First-principles data

According to r²SCAN, ordered In₀.₅Ga₀.₅N (Pmc2₁, orthorhombic) has a coefficient of thermal expansion (CTE) in the a direction at 300 K of 4.7 ×10⁻⁶ K⁻¹, a thermal expansion coefficient along the b axis at 300 K of 4.3 ×10⁻⁶ K⁻¹ and a linear thermal expansion coefficient along the c axis at 300 K of 3.3 ×10⁻⁶ K⁻¹.
According to r²SCAN, η-MgZn₂ has a coefficient of thermal expansion (CTE) in the a direction at 300 K of 21.0 ×10⁻⁶ K⁻¹, a thermal expansion coefficient along the b axis at 300 K of 21.0 ×10⁻⁶ K⁻¹ and a linear thermal expansion coefficient along the c axis at 300 K of 20.0 ×10⁻⁶ K⁻¹.
According to r2SCAN+U, Sr3Fe3NbSi2O14 (P321) has a coefficient of thermal expansion (CTE) in the a direction at 300 K of 5.7 ×10⁻⁶ K⁻¹, a thermal expansion coefficient along the b axis at 300 K of 5.7 ×10⁻⁶ K⁻¹ and a linear thermal expansion coefficient along the c axis at 300 K of 6.9 ×10⁻⁶ K⁻¹.